Simulation summary

Compound & Symmetry & Case & Theory & min. optical phonon freq. at Γ (imag. as negative) [1/cm] \\
\hline
InZrSc$_2$ & P4/mmm, #123 & +2% biaxial strain in the (001) plane & DFT (PBEsol) & 109.5 \\
Hf$_2$BiNaO$_6$ & Imm2, #44 & +1% uniaxial strain along [001] & DFT (PBEsol) & -27.20 \\